| Compound | Space group | Functional | Result |
|---|---|---|---|
| PtBa4SeBr2 | P2/m, No. 10 | r²SCAN+rVV10 | Br 4p electron count per atom (filled states) 5.8; bromine 4p band centre (filled states only, Fermi level at zero) -5.91 eV |
| ordered BaMg1.5Zn0.5Ge2 | P-4m2, No. 115 | r2SCAN | Ge 4p electron count per atom (filled states) 3.9; germanium 4p band centre (filled states only, Fermi level at zero) -1.99 eV |
| In12Ag7Ca2 | P-6, No. 174 | r2SCAN | Ag 4d electron count per atom (filled states) 9.8; silver 4d band centre (filled states only, Fermi level at zero) -5.39 eV; In 5s electron count per atom (filled states) 1.3; indium 5s band centre (filled states only, Fermi level at zero) -5.37 eV; In 5p electron count per atom (filled states) 2.2; indium 5p band centre (filled states only, Fermi level at zero) -3.19 eV |
| ordered Sr0.625Ca0.375Te | R-3m, No. 166 | r²SCAN+rVV10 | Te 5s electron count per atom (filled states) 1.8; band center ε_5s − E_VBM of occupied Te states -9.86 eV; Te 5p electron count per atom (filled states) 5.4; band center ε_5p − E_VBM of occupied Te states -1.43 eV |